At the DFT (r2SCAN) level, Ca2AuH3 in #164 shows a unit cell volume of 89.82 Å³, a number of atoms in the cell of 6 and a volume per atom of 14.97 Å³.
At the PET-OMat-S (machine-learned potential) level, FeCo2Ni in #25 shows a unit cell volume (Z = 1) of 44.13 Å³.
According to PET-MAD-S 1.6 (machine-learned potential), CdAsP in #5 has a cell volume V of 288.3 Å³, a number of formula units Z of 4 and a volume per atom of 24.03 Å³.
According to r2SCAN+D4, wurtzite AlP in #186 has a unit cell volume of 81.50 Å³ and a number of formula units Z of 2.
At the DFT (r2SCAN) level, tugarinovite (MoO2) shows a volume of the conventional unit cell (12 atoms) of 131.4 Å³ and a volume per atom of 10.95 Å³.
At the DFT (r2SCAN) level, CaGdAgF6 in P-6 shows a cell volume of 115.8 Å³ and a number of atoms in the cell of 9.
According to DFT (LDA), MgHgC4N4S4 in #82 (remark: doubtful: it relaxed to a cell whose proportions differ from the given one's by over 8%) has a volume of the conventional unit cell of 486.4 Å³ and a number of formula units Z of 2.
According to DFT (r2SCAN), CaEu4N3 in #12 has a cell volume of 344.3 Å³ and a number of formula units Z of 2.
At the DFT (LDA) level, CrP2 in #187 shows a cell volume (Z = 1) of 41.16 Å³.
At the DFT (PBEsol) level, Sc5Ir4Sn in P4/m shows a volume of the unit cell of 172.6 Å³ and a number of atoms in the cell of 10.
According to BEEF-vdW, Al7P4SbAs2 in #1 has a unit-cell volume (14 atoms) of 319.2 Å³ and a volume per atom of 22.80 Å³.
According to hybrid DFT (HSE06), MgAl2HfO6 in #146 has a unit-cell volume (hexagonal axes, 30 atoms) of 289.8 Å³ and a volume per atom of 9.660 Å³.
At the vdW-DF2 level, Ca3AsBrCl2 in #123 shows a unit cell volume of 207.5 Å³ and a number of atoms in the cell of 7.
According to DFT (r2SCAN), WNi3Pd2 in Cmmm has a unit cell volume (Z = 2) of 153.2 Å³ and a volume per atom of 12.77 Å³.
At the DFT (r2SCAN) level, K2AgVS4 in #70 shows a unit cell volume of 1691 Å³, a number of atoms in the cell of 64 and a volume per atom of 26.42 Å³.
At the DFT (r2SCAN) level, Tl3TaS4 in #173 shows a cell volume V (16 atoms) of 552.0 Å³.
According to r2SCAN+rVV10, Zr3N2Se2Br2 in C2/m has a unit cell volume (18 atoms) of 431.3 Å³.
At the vdW-DF2 level, cubic BSb shows a volume of the unit cell of 156.4 Å³ and a number of formula units Z of 4.
At the DFT (r2SCAN) level, K2MgSn in #194 shows a cell volume V (Z = 2) of 291.7 Å³.
At the DFT (PBEsol) level, Ga2RuIr in #225 shows a volume of the conventional unit cell (Z = 4) of 216.3 Å³ and a volume per atom of 13.52 Å³.
At the PET-OMat-S (machine-learned potential) level, Mn2VPO7 in #8 shows a cell volume V (22 atoms) of 276.2 Å³ and a volume per atom of 12.55 Å³.
At the MACE-MPA-0 (machine-learned potential) level, Zr3TiSe8 in #121 shows a unit cell volume of 579.9 Å³, a number of atoms in the cell of 24 and a volume per atom of 24.16 Å³.
At the DFT (r2SCAN) level, Cu2MnTe3 in #11 shows a unit cell volume (12 atoms) of 295.4 Å³ and a volume per atom of 24.62 Å³.
At the DFT (r2SCAN) level, Cd6ZnS7 in #160 shows a volume of the unit cell (hexagonal axes, Z = 3) of 1030 Å³ and a volume per atom of 24.53 Å³.